* double perovskite Ba2InSbO6, temperature: 300 K: r2SCAN phonon thermal conductivity 5.2 W/mK, isotopically pure κph 5.2 W/mK, phonon thermal conductivity for a grain size of 100 nm 4.1 W/mK, thermal diffusivity of the lattice 2.2 mm²/s, volumetric heat capacity at constant volume 2.40 MJ/(m³ K), Cv-weighted anharmonic phonon linewidth as % of frequency 2.7
* SrMgZnIn2 (space group I-4m2): r2SCAN per-atom electron population of the occupied Zn(3d) states 10, occupied Zn 3d band center relative to the Fermi level -7.19 eV, per-atom electron population of the occupied In(5s) states 1.5, occupied In 5s band center relative to the Fermi level -5.60 eV, per-atom electron population of the occupied In(5p) states 3.2, occupied In 5p band center relative to the Fermi level -1.86 eV
* LiNaTa2O6 (space group Amm2, no. 38): PBEsol lowest zone-center optical phonon frequency (negative if imaginary) -180.2 cm-1, mean clamped-ion dielectric constant 4.884, directionally averaged long-wavelength refractive index 2.210
* ZnIn2SnO6 (11-20) (space group R3, no. 146), O-terminated, with O, O and ZnIn2Sn beneath, from the bulk band edges: HSE06 surface electron affinity (EA) 5.59 eV